Calculated properties

formula & symmetry & method & remark & result \\
\hline
2H-BaCoO3 & P63/mmc & WC & - & net moment 1.0 μB/formula unit \\
Re2FeSn3 & Cmmm & HSE12s & another spin order may be lower & magnetic moment per formula unit 3.83 μB \\
PdNi2Ga & P4/mmm & DFT-LDA & - & net magnetic moment 0.65 μB per formula unit \\
TiCo2Si & Fm-3m & DFT (r2SCAN) & - & total magnetic moment 2.0 μB/formula unit \\
Cu2MoBr6 & R-3 & DFT-LDA & - & net magnetic moment 2.00 μB/formula unit \\
PdAl2 & Fm-3m & r2SCAN+rVV10 & - & net magnetic moment per formula unit 0.00 μB \\
Sr2TiMnO6 & Fm-3m & PBE+U & - & magnetic moment per formula unit 0.00 μB \\
Ni4(PO4)3 & P21/c & r2SCAN+U & the magnetic order is undecided & total magnetic moment per formula unit 3.00 μB \\
Ba2FeZrO6 & Fm-3m & r2SCAN+U & - & net magnetic moment 0.00 μB/formula unit \\
MnAl2Ga & P42/mnm & DFT-LDA & other calculations of this phase find no net moment & magnetic moment 0.60 μB/formula unit \\
NiRuTaTe2 & Pnma & r2SCAN+rVV10 & - & net magnetic moment 0.00 μB/formula unit \\
Cs2MgCrBr6 & C2/m & r2SCAN+U+rVV10 & - & magnetic moment 4.0 μB/formula unit \\
MnTi3Se6 & R-3 & r2SCAN+rVV10 & - & net moment per formula unit 3.05 μB \\
Ra2AcSbO6 & R-3 & DFT (r2SCAN) & - & net moment per formula unit 0.00 μB \\
NaLi2Mn6O12 & P-3 & PBE+U & another spin order may be lower & total spin moment 21.0 μB/formula unit \\
CrNbN2 & R-3m & DFT (PBEsol) & another spin order may be lower & magnetic moment 1.74 μB/formula unit \\